DFT results

MACE-MPA-0+D3(BJ) (machine-learned potential) run on GaIn3TeSe3 [#6] finished: volume of the unit cell = 481.6 Å³, number of atoms in the cell = 16, volume per atom = 30.10 Å³